First-principles data

PBE+D3 predicts that LiYbW2O8 (P2/c) has a volume of the unit cell of 290.6 Å³, a number of atoms in the cell of 24 and a volume per atom of 12.11 Å³.
vdW-DF-cx gives trigonal Cs$_2$LiInCl$_6$ (No. 164) a cell volume of 281.3 Å³ and a number of atoms in the cell of 10.
r²SCAN+rVV10 predicts that zinc-blende CdTe (No. 216) has a unit cell volume (8 atoms) of 277.1 Å³.
r²SCAN+rVV10 gives BaHI (P4/nmm) a unit cell volume of 170.8 Å³ and a number of atoms in the cell of 6.
rSCAN gives zinc-blende Si$_{0.5}$Ge$_{0.5}$ (No. 216) a cell volume (8 atoms) of 171.2 Å³.
r²SCAN+D3(BJ) predicts that AlOCl (Pmmn) has a cell volume V (Z = 2) of 87.77 Å³ and a volume per atom of 14.63 Å³.
r²SCAN gives hexagonal HfNbCS (No. 186) a volume of the unit cell of 113.9 Å³ and a number of atoms in the cell of 8.
GGA-PBEsol gives monoclinic Ni$_5$Pd$_3$Au$_6$Al$_2$ (No. 5) a unit cell volume of 448.7 Å³, a number of atoms in the cell of 32 and a volume per atom of 14.02 Å³.
PET-OMAD-S (machine-learned potential) predicts that monoclinic HgZnSnSe$_2$S$_2$ (No. 5) has a unit cell volume of 353.2 Å³ and a number of formula units Z of 2.
r²SCAN+rVV10 gives rhombohedral Sn$_5$SbTe$_4$ (No. 166) a unit-cell volume (hexagonal axes) of 922.5 Å³ and a number of formula units Z of 3.
r²SCAN predicts that Ti4CuGa (Cmmm) has a unit cell volume (Z = 2) of 189.8 Å³.
GGA-PBE predicts that orthorhombic CsDyCdSe$_3$ (No. 63) has a cell volume (24 atoms) of 787.7 Å³.
r²SCAN predicts that tetragonal NaAgPo (No. 129) has a cell volume (6 atoms) of 164.6 Å³ and a volume per atom of 27.44 Å³.
SCAN predicts that Heusler TiCu$_2$In has a unit cell volume of 234.9 Å³ and a number of formula units Z of 4.
PBE+D3(BJ) gives AlAsO4 (P3221) a unit cell volume (18 atoms) of 241.5 Å³.
GGA-PBEsol gives orthorhombic MgY$_3$O (No. 47) a volume of the unit cell (5 atoms) of 112.1 Å³ and a volume per atom of 22.43 Å³.
r²SCAN gives monoclinic LuScTl$_2$Se$_4$ (No. 10) a cell volume (8 atoms) of 217.1 Å³ and a volume per atom of 27.14 Å³.
r²SCAN predicts that Ba2Cu3Al5 (Ibam) has a unit cell volume of 865.2 Å³ and a number of atoms in the cell of 40.
PET-OMat-S (machine-learned potential) predicts that trigonal Te (No. 152) has a cell volume V of 105.5 Å³, a number of atoms in the cell of 3 and a volume per atom of 35.18 Å³.
GGA-PBEsol gives orthorhombic CaZn$_2$GaAl (No. 44) a cell volume of 184.8 Å³ and a number of atoms in the cell of 10.
r²SCAN predicts that orthorhombic NbO$_2$F (No. 28) has a cell volume V of 120.4 Å³ and a number of atoms in the cell of 8.
r²SCAN predicts that Sr4AgAu2 (Cm) has a unit cell volume of 957.6 Å³ and a number of formula units Z of 4.
r²SCAN predicts that orthorhombic BaTaS$_3$ (No. 62) has a volume of the unit cell (20 atoms) of 458.0 Å³.
GGA-PBE gives orthorhombic SrSn$_2$Se$_4$ (No. 36) a conventional cell volume of 790.7 Å³, a number of formula units Z of 4 and a volume per atom of 28.24 Å³.
LDA gives tetragonal ZrSe$_2$ (No. 137) a unit cell volume (6 atoms) of 139.0 Å³.
r²SCAN predicts that RuCo4Si5 (P4/mmm) has a unit-cell volume (10 atoms) of 107.8 Å³.
vdW-DF-cx gives rhombohedral ScAsSe$_3$ (No. 160) a conventional cell volume (hexagonal axes) of 341.8 Å³ and a number of formula units Z of 3.
r²SCAN+rVV10 gives tetragonal Cu$_2$AuBiSe$_4$ (No. 121) a unit cell volume of 389.8 Å³ and a number of atoms in the cell of 16.
TPSS gives Cs2TeO2F4 (I4/mmm) a cell volume of 418.3 Å³ and a number of atoms in the cell of 18.
LDA predicts that tetragonal Fe$_2$NiPb (No. 123) has a unit cell volume of 52.50 Å³ and a number of atoms in the cell of 4.
TPSS predicts that hexagonal Ta$_2$WN$_3$ (No. 174) has a unit-cell volume of 68.11 Å³, a number of formula units Z of 1 and a volume per atom of 11.35 Å³.
r²SCAN predicts that orthorhombic CdHg$_2$SeTe$_2$ (No. 36) has a cell volume (24 atoms) of 798.1 Å³ and a volume per atom of 33.25 Å³.